Calculated properties

formula	symmetry	method	remark	result
Au₇Ag₃	C2/m, monoclinic	r2SCAN	-	volume of the unit cell (20 atoms) 349.3 Å³
Sb₂TeS₂	R-3m, rhombohedral	HSE06+D3	-	volume of the unit cell (hexagonal axes) 383.4 Å³; number of formula units Z 3
UBi₂O₆	P-3m1, trigonal	PBEsol+SOC	-	volume of the unit cell (Z = 1) 123.6 Å³
Sr2Zn4AlInSi2	C2	HSE06	-	volume of the unit cell 415.5 Å³; number of formula units Z 2
La₃ScO₆	R3, rhombohedral	PBE	-	volume of the unit cell (hexagonal axes) 480.4 Å³; number of formula units Z 3
AuScSe₂	P3m1, trigonal	PBE+D3(BJ)	-	volume of the unit cell (4 atoms) 97.70 Å³
NbTaC₂	P4/mmm, tetragonal	r2SCAN	-	volume of the unit cell 45.17 Å³; number of formula units Z 1; volume per atom 11.29 Å³
Hf₂InC MAX phase	-	SOGGA	-	volume of the unit cell (8 atoms) 136.7 Å³
RuPd₃	Pm-3m, cubic	HSE06	-	volume of the unit cell 57.61 Å³; number of formula units Z 1; volume per atom 14.40 Å³
IrPt₃	P4/mmm, tetragonal	PET-OMat-S (machine-learned potential)	-	volume of the unit cell 61.32 Å³; number of atoms in the cell 4; volume per atom 15.33 Å³
Zr5Pb3	P63/mcm	RPBE	-	volume of the unit cell 389.8 Å³; number of formula units Z 2
LaGd2Mg3Ir3	Amm2	r2SCAN	-	volume of the unit cell (Z = 2) 383.2 Å³
Mg	Pm-3n, cubic	r2SCAN	-	volume of the unit cell (8 atoms) 184.4 Å³; volume per atom 23.05 Å³
Rb3CuZn2Mo4O16	I-42d	r2SCAN	-	volume of the unit cell (Z = 4) 1683 Å³
PtTiSF₆	Pmmn, orthorhombic	r2SCAN+U+rVV10	-	volume of the unit cell (18 atoms) 270.9 Å³
MgTi2Co2	P4/mbm	r2SCAN	-	volume of the unit cell 143.7 Å³; number of formula units Z 2
RuNiSi	Pnma	MACE-MPA-0 (machine-learned potential)	-	volume of the unit cell (Z = 4) 143.2 Å³
NdPdGa₆	P4/mmm, tetragonal	SevenNet-l3i5 (machine-learned potential)	-	volume of the unit cell 154.7 Å³; number of atoms in the cell 8
Ag4Cl5F3	Pm	r2SCAN	-	volume of the unit cell 254.0 Å³; number of atoms in the cell 12
NaZr₆Co₃NiSiAs₆	P3m1, trigonal	r2SCAN	-	volume of the unit cell 336.4 Å³; number of atoms in the cell 18
Co₄Zn₃Sn	I4/mmm, tetragonal	r2SCAN+rVV10	-	volume of the unit cell (Z = 2) 192.9 Å³
SmVO3	Pnma	r2SCAN+U	-	volume of the unit cell 233.6 Å³; number of formula units Z 4
BaCa2In6O12	P-6	r2SCAN	-	volume of the unit cell (Z = 1) 276.2 Å³; volume per atom 13.15 Å³
Ta₂V	I4/mmm, tetragonal	PBEsol	-	volume of the unit cell (Z = 2) 96.75 Å³
CoNiSi₂P₂	R3m, rhombohedral	MACE-MPA-0 (machine-learned potential)	-	volume of the unit cell (hexagonal axes, 18 atoms) 236.6 Å³
chalcopyrite AgAlSe₂	I-42d, tetragonal	MS2	-	volume of the unit cell (Z = 4) 389.0 Å³
CaPd₂In	Fm-3m, cubic	PBE	-	volume of the unit cell 313.6 Å³; number of atoms in the cell 16
InSe2	P1	PBEsol	doubtful: this method may have relaxed the cell to another structure than the given one	volume of the unit cell 161.5 Å³; number of atoms in the cell 6
UBe₂Si₂	C2/m, monoclinic	r2SCAN	-	volume of the unit cell 159.8 Å³; number of atoms in the cell 10
CSi₂	P3m1, trigonal	LDA	-	volume of the unit cell 150.5 Å³; number of formula units Z 4
SrAgGe3	I4mm	r2SCAN	-	volume of the unit cell (Z = 2) 219.5 Å³
Mg₅TiAl₂	C222, orthorhombic	PBEsol	-	volume of the unit cell 312.1 Å³; number of formula units Z 2